First-principles data

Zr3S2Te4 (P3m1) | DFT-LDA | volume of the unit cell (9 atoms): 230.2 Å³ | volume per atom: 25.58 Å³
A15 Mo3Si (Pm-3n) | r2SCAN meta-GGA | volume of the unit cell (8 atoms): 116.6 Å³
Cd7S5Se2 (C2/m) | r2SCAN meta-GGA | volume of the unit cell: 589.7 Å³ | number of formula units Z: 2
Ni8La2SiGe (Immm) | r²SCAN+rVV10 | volume of the unit cell: 340.2 Å³ | number of atoms in the cell: 24
CuKS (Pnma) | r2SCAN meta-GGA | volume of the unit cell: 352.6 Å³ | number of atoms in the cell: 12
CrInS2 (P6_3/mmc) | r2SCAN meta-GGA | volume of the unit cell: 159.3 Å³ | number of atoms in the cell: 8
SnZnCs2Se4 (I-42m) | r2SCAN meta-GGA | volume of the unit cell (16 atoms): 523.6 Å³ | volume per atom: 32.72 Å³
Ni4Ta3 (I4/mmm) | EAM (force field) (remark: doubtful: it relaxed to a cell whose proportions differ from the given one's by over 8%) | volume of the unit cell (14 atoms): 189.6 Å³
Ti2CN (R-3m) | RPBE | volume of the unit cell (hexagonal axes, 12 atoms): 120.7 Å³
CuIr2 (P-3m1) | GGA-PBEsol | volume of the unit cell (Z = 1): 40.01 Å³
V3MnO6 (P1) | r²SCAN+U | volume of the unit cell (10 atoms): 102.8 Å³
AuRbO2 (Cmcm) | r2SCAN meta-GGA | volume of the unit cell: 346.4 Å³ | number of atoms in the cell: 16
RbCsGe2F6 (Pm) | GGA-PBEsol | volume of the unit cell: 210.5 Å³ | number of atoms in the cell: 10
AgCuV2O6 (C2/c) | r2SCAN meta-GGA | volume of the unit cell: 545.6 Å³ | number of formula units Z: 4
SnZn3MgO6 (R3m) | RPBE | volume of the unit cell (hexagonal axes): 417.6 Å³ | number of atoms in the cell: 33
Co2ScBSi (Fmm2) | HSE06 hybrid DFT | volume of the unit cell: 229.6 Å³ | number of formula units Z: 4 | volume per atom: 11.48 Å³